Calculated properties

Task: estimate the r²SCAN result for Nb3C2N (P-3m1, no. 164).
Answer: cell volume (Z = 1) 66.54 Å³

Task: estimate the MACE-MPA-0 (machine-learned potential) result for SnCuTe2 (R-3m, no. 166).
Answer: conventional cell volume (hexagonal axes) 310.9 Å³ and number of atoms in the cell 12